Calculated properties

Q: What does HSEsol give for Tl2CaF4 (I4/mmm, No. 139)?
A: The cell volume is 265.3 Å³, the number of atoms in the cell is 14 and the volume per atom is 18.95 Å³.

Q: What does PET-MAD-S 1.6 (machine-learned potential) give for CsRbI2 (P-6m2, No. 187)?
A: The unit cell volume is 217.0 Å³ and the number of formula units Z is 1.

Task: estimate the DFT (PBEsol) result for Ti3Pd4Sb4 (I-42m, No. 121).
Answer: volume of the unit cell (22 atoms) 455.1 Å³ and volume per atom 20.69 Å³

Task: estimate the DFT (PBEsol) result for SrNi2Si2 (I4/mmm, No. 139).
Answer: unit cell volume (10 atoms) 161.6 Å³